{"formula": "Hg2Tl4ClF3", "sg": "C222", "xc": "PET-MAD-S 1.6 (machine-learned potential)", "conventional cell volume [Å³]": 550.7, "number of atoms in the cell": 20}
{"formula": "Cs2C9", "sg": "P6/mmm, #191", "xc": "r²SCAN+rVV10", "conventional cell volume (Z = 2) [Å³]": 286.9, "volume per atom [Å³]": 13.04}